Computed values

formula & symmetry & functional & result \\
\hline
wurtzite zinc selenide & P6$_3$mc & r2SCAN & percent a-axis strain at 1% volumetric strain 0.35; percent c-axis strain at 1% volumetric strain 0.30 \\
CoGaHf & P$\bar{6}$2m & r2SCAN & percent a-axis strain at 1% volumetric strain 0.28; percent c-axis strain at 1% volumetric strain 0.44 \\
Mg$_2$MoO$_4$ & P4$_1$22 & r2SCAN+U & percent a-axis strain at 1% volumetric strain 0.32; percent c-axis strain at 1% volumetric strain 0.37 \\
B19 TiPt & Pmma & r2SCAN & percent a-axis strain at 1% volumetric strain 0.31; axial strain ε$_b$ (%) at a volume strain of 1% 0.33; percent c-axis strain at 1% volumetric strain 0.36 \\